Simulation summary

Sr6GeN2 (#12); r2SCAN+rVV10; electrons outside the atoms per formula unit: 0.42
YMg4Ag (#189); r2SCAN meta-GGA; electrons outside the atoms per formula unit: 0.15